Computed values

Calculations on Cu2ZnSiS4 [#7] with r2SCAN yield a m*_DOS,e of 0.24 m_e, a valence-band DOS effective mass of 2.01 m_e, a minimum interband spacing to the next-higher band over near-edge electron states of 0.41 eV, a lightest principal electron mass of 0.23 m_e, an electron effective mass in the heaviest direction of 0.28 m_e and a splitting between the spin-up and spin-down conduction band minima of 0.00 eV.